{"compound": "CeSeF", "space_group": "P4/nmm", "method": "r²SCAN", "m*_DOS (electrons) [m₀]": 0.64, "N_C (300 K) [per cm³]": 1.3e+19, "energy of the next same-spin conduction band above the lowest conduction band [eV]": 0.18, "m_h* [m₀]": 6.0, "hole DOS mass m_dh [m₀]": 6.9, "effective DOS N_v (T = 300 K) [per cm³]": 4.6e+20}
{"compound": "Cu5Pa", "space_group": "#216", "method": "r²SCAN", "m*_DOS (electrons) [m₀]": 2.8, "N_C (300 K) [per cm³]": 1.2e+20, "energy difference between the first and second conduction bands [eV]": 0.00, "m_h* [m₀]": 1.0, "hole DOS mass m_dh [m₀]": 3.8, "effective DOS N_v (T = 300 K) [per cm³]": 1.9e+20}
{"compound": "CeCl2CsTe", "space_group": "#63", "method": "r2SCAN+rVV10", "m*_DOS (electrons) [m₀]": 1.5, "N_C (300 K) [per cm³]": 4.4e+19, "energy of the next same-spin conduction band above the lowest conduction band [eV]": 0.43, "hole DOS mass m_dh [m₀]": 25, "effective DOS N_v (T = 300 K) [per cm³]": 3.1e+21, "separation of the two highest valence bands in the VBM spin channel [eV]": 0.00}
{"compound": "CsMnP4O12", "space_group": "P21", "method": "r2SCAN+U", "m*_DOS (electrons) [m₀]": 14, "N_C (300 K) [per cm³]": 1.3e+21, "energy of the next same-spin conduction band above the lowest conduction band [eV]": 0.00, "E_CBM(opposite spin) − E_CBM [eV]": 2.06, "m_h* [m₀]": 11, "hole DOS mass m_dh [m₀]": 5.9}
{"compound": "CeCo3F12Hg2", "space_group": "#12", "method": "r2SCAN+U", "m*_DOS (electrons) [m₀]": 29, "N_C (300 K) [per cm³]": 4e+21, "energy of the next same-spin conduction band above the lowest conduction band [eV]": 0.13, "E_CBM(opposite spin) − E_CBM [eV]": 0.01, "m_h* [m₀]": 7.0, "hole DOS mass m_dh [m₀]": 6.3}
{"compound": "K2USn2S6", "space_group": "C2/m", "method": "r2SCAN+rVV10", "m*_DOS (electrons) [m₀]": 30, "N_C (300 K) [per cm³]": 4.1e+21, "energy difference between the first and second conduction bands [eV]": 0.16, "m_h* [m₀]": 1.3, "hole DOS mass m_dh [m₀]": 4.6, "effective DOS N_v (T = 300 K) [per cm³]": 2.5e+20}
{"compound": "PBr3", "space_group": "Pnma", "method": "r2SCAN+rVV10", "m*_DOS (electrons) [m₀]": 3.7, "N_C (300 K) [per cm³]": 1.8e+20, "energy difference between the first and second conduction bands [eV]": 0.00, "m_h* [m₀]": 1.9, "hole DOS mass m_dh [m₀]": 2.8, "effective DOS N_v (T = 300 K) [per cm³]": 1.2e+20}
{"compound": "Ca2Ge3O8", "space_group": "#12", "method": "r²SCAN", "m*_DOS (electrons) [m₀]": 0.40, "N_C (300 K) [per cm³]": 6.3e+18, "energy difference between the first and second conduction bands [eV]": 2.88, "m_h* [m₀]": 4.2, "hole DOS mass m_dh [m₀]": 9.6, "effective DOS N_v (T = 300 K) [per cm³]": 7.5e+20}
{"compound": "Li2PaF7", "space_group": "C2/c", "method": "r²SCAN", "m*_DOS (electrons) [m₀]": 43, "N_C (300 K) [per cm³]": 7e+21, "energy difference between the first and second conduction bands [eV]": 0.00, "m_h* [m₀]": 17, "hole DOS mass m_dh [m₀]": 23, "effective DOS N_v (T = 300 K) [per cm³]": 2.8e+21}
{"compound": "InMgO4V", "space_group": "#76", "method": "r2SCAN+U", "m*_DOS (electrons) [m₀]": 17, "N_C (300 K) [per cm³]": 1.7e+21, "energy of the next same-spin conduction band above the lowest conduction band [eV]": 0.00, "E_CBM(opposite spin) − E_CBM [eV]": 0.33, "m_h* [m₀]": 7.9, "hole DOS mass m_dh [m₀]": 5.9}
{"compound": "DyLiSe2", "space_group": "#166", "method": "r²SCAN", "m*_DOS (electrons) [m₀]": 1.1, "N_C (300 K) [per cm³]": 3.1e+19, "energy difference between the first and second conduction bands [eV]": 2.66, "m_h* [m₀]": 0.77, "hole DOS mass m_dh [m₀]": 2.1, "effective DOS N_v (T = 300 K) [per cm³]": 7.8e+19}
{"compound": "CaCd2NpO6", "space_group": "#146", "method": "r²SCAN", "m*_DOS (electrons) [m₀]": 5.6, "N_C (300 K) [per cm³]": 3.3e+20, "energy of the next same-spin conduction band above the lowest conduction band [eV]": 0.08, "E_CBM(opposite spin) − E_CBM [eV]": 0.11, "hole DOS mass m_dh [m₀]": 37, "effective DOS N_v (T = 300 K) [per cm³]": 5.7e+21}